compound  space group  functional  result
NiCoPtAl3  P4mm  GGA-PBE  cell volume 77.18 Å³; number of formula units Z 1
TlZr2CSe2  No. 164  r²SCAN  cell volume (Z = 1) 124.4 Å³